Simulation summary

orthorhombic Tm2BeSi3 (Fmmm) | r²SCAN (remark: 4f moments left out) | net spin moment 0.00 μB per atom
CuZn2Si (Pmm2), on the lattice of CuZn2Al | GGA-PBEsol | near-Fermi-level density of states (DOS, window half-width ≈ 0.2 eV) 0.343 states/eV per atom | isotropically averaged Drude plasma energy 8.403 eV | product of resistivity and electron mean free path, averaged over directions 7.679 10⁻¹⁶ Ω m²
tetragonal CuGaSnS4 (I-4) | HSE06+D3 | net spin moment 0.00 μB per atom
monoclinic LiAgYCl5 (C2/c) | r2SCAN+rVV10 | energy above hull (E_hull) 46 meV atom⁻¹ | cohesive energy per atom 3.97 eV per atom | density ρ 3.18 g cm⁻³
tetragonal Be2SnSiP4 (I-4) | G0W0 with spin-orbit coupling | calculated bandgap energy 1.86 eV
BaMgSn (Pnma) | r2SCAN shifted to the HSE06 gap | refractive index along the a axis at 589 nm 4.43 | real part of the refractive index for E ∥ b at 589 nm 3.64 | nc(589 nm) 4.19
orthorhombic Cr3BO6 (Pnma) | r²SCAN | bulk modulus 220 GPa
delafossite CoPtO2, 1s core orbital of oxygen, reference: IrO2, in space group 136 | r²SCAN | binding energy relative to the Fermi level 530.96 eV | BE shift 0.96 eV | initial-state contribution to the core-level shift 0.53 eV | screening contribution to the core-level shift 0.43 eV
monoclinic SmMoO4F (P2_1/c) | r²SCAN | electric field gradient Vzz at Mo 5.34 ×10²¹ V/m² | quadrupole asymmetry parameter for molybdenum 0.79 | size of the Mo NMR quadrupolar coupling CQ 2.84 MHz | highest NQR transition frequency for Mo 0.778 MHz | electric field gradient Vzz at F -2.32 ×10²¹ V/m² | quadrupole asymmetry parameter for fluorine 0.84
rhombohedral BaZr4(AsO4)6 (R-3) | r²SCAN | energy above hull (E_hull) 0.0 meV atom⁻¹ | cohesive energy per atom 5.48 eV per atom | density ρ 3.90 g cm⁻³
AsSe2 (C2/m) | mTASK | calculated bandgap energy 1.34 eV
monoclinic K2MnSb2Se6 (C2/m) | r2SCAN+rVV10 | magnitude of the spin contribution to the manganese magnetic moment in the presence of SOC 3.80 Bohr magnetons | total spin moment (SOC included) 3.61 μB per formula unit
ScRuSn4 (I4/mcm) | r²SCAN | wavelength at the reflectance minimum 410 nm | R at the reflectance dip 50 %
β-TeI (C2/m), at 600 K | r2SCAN+rVV10 | size of cubic forces relative to harmonic forces in per cent for classical thermal motion 29 | percentage share of four-phonon interactions in the scattering of heat-conducting phonons 23 | coherence contribution to lattice thermal conductivity in percent 19
rhombohedral Tl3Au5S4 (R-3m), (10-11)-oriented surface | r²SCAN (remark: may be polar) | γ_surf 0.31 J m-2
TiCoCu2 (Pmmn), (211) surface | r²SCAN | γ_surf 2.09 J m-2
triclinic InSe3 (P1), Sb-for-Se substitution, Wyck. 1a, frac. coords. 0.98 0.73 0.35, most defect-favoring growth limit | r2SCAN+rVV10 with HSE06 band edges (remark: further charges may be stable) | charge-state +1 formation energy (EF at the VB maximum) 0.19 eV | charge-state -1 formation energy (EF at the VB maximum) 1.48 eV
triclinic CaFeF6 (P-1) | r2SCAN+U | elastic stiffness constant C24 14.2 GPa | elastic stiffness constant C25 9.6 GPa | elastic stiffness constant C26 -2.8 GPa | elastic stiffness constant C34 -4.5 GPa | elastic stiffness constant C35 -2.0 GPa | elastic stiffness constant C36 -1.8 GPa
cubic Li3NbO4 (I-43m), O interstitial | HSE | zero-phonon transition energy for electron capture by the q = +1 defect 4.47 eV | Franck–Condon relaxation energy on electron trapping by the +1 charge state 1.69 eV | average vibrational quantum for electron capture by a centre of charge +1 91 meV | lower bound on the Huang–Rhys factor S for electron capture in charge state +1 18.6 | classical ΔEb for nonradiative electron capture at charge +1 1.14 eV | PL band maximum ħω_max for radiative capture of a CBM electron in charge state +1 2.78 eV
orthorhombic Ba4SeCl6 (Imm2) | HSE | calculated lowest direct bandgap 3.65 eV | calculated band gap with SOC 3.62 eV
NbMoVCrC2 (P4mm) | rVV10 | near-Fermi-level density of states (DOS, window half-width ≈ 0.4 eV) 0.617 states/eV per atom
rhombohedral K3Be2F8 (R-3m) | HSE | calculated band gap in one spin channel 10.16 eV
rhombohedral La3ScO6 (R-3) | r²SCAN (remark: without LO-TO splitting) | highest phonon wavenumber at q = 0 (without LO–TO splitting) 565 cm⁻¹
Ba2ZnFe2F14 (Pc) | r2SCAN+U | energy above hull (E_hull) 57 meV atom⁻¹ | density ρ 4.58 g cm⁻³
orthorhombic CaPtSb (Pnma) | r²SCAN | u_rms(Ca) along a at 298 K 0.092 Å | root mean square displacement (RMSD) of Ca along the crystallographic b axis at 298 K 0.097 Å | root-mean-square displacement of calcium along the c axis at 298 K 0.094 Å | u_rms(Pt) along a at 298 K 0.098 Å | root mean square displacement (RMSD) of Pt along the crystallographic b axis at 298 K 0.088 Å | root-mean-square displacement of platinum along the c axis at 298 K 0.087 Å
orthorhombic SrCaZnAsP (Cmc2_1) | HSE06 with spin–orbit coupling | undoped thermopower S at 900 K with relaxation time inversely proportional to the DOS -470 μV/K
Ba3MgO (Pm-3m), -2% biaxial strain in the (001) plane | SevenNet-0 (machine-learned potential) | strain energy 4.072 meV atom⁻¹ | direction-averaged in-plane stress σip (positive for tension) -0.935 GPa
trigonal HgNiOsO6 (P312) | HSE | calculated lowest direct bandgap 1.19 eV
monoclinic BiSb3Te6 (Cm) | r2SCAN+rVV10 | first-neighbor distance r(Sb–Te) 2.95 Å | first-neighbor distance r(Bi–Te) 3.07 Å
tetragonal Y5Mg4Ga (P4/mmm) | r²SCAN | interband imaginary permittivity ε″ at 3 eV 12 | interband imaginary permittivity ε″ at 5 eV 5.1
monoclinic Au5Ga2Sn2 (C2/m) | r²SCAN | interband imaginary permittivity ε″ at 3 eV 9.9 | interband imaginary permittivity ε″ at 5 eV 4.4
trigonal TlCrGe2Cl8 (P-3) | HSE | maximum magnitude of the atomic-sphere moment μ(Cr) 2.74 Bohr magnetons